Formula	Space group	Functional	Unit cell volume [Å³]	Number of formula units Z	Volume per atom [Å³]
Ni2VO4F	No. 14	r2SCAN+U	405.8	4	12.68